Compound & Space group & Theory & Volume of the conventional unit cell [Å³] & Number of formula units Z \\
\hline
CdSnO3 & C2/m & SevenNet-l3i5 (machine-learned potential) & 286.0 & 4 \\